Calculated properties

r2SCAN+U predicts that CrFeIrO₆ [P3̄1c] has a modulus of rigidity (G) of 83.6 GPa, a Young's modulus (Y) of 219 GPa, a Poisson ratio (ν) of 0.31, a crystallographic density D_x of 7.13 g/cm3, a K of 187 GPa and a universal anisotropy factor A_U of 0.54.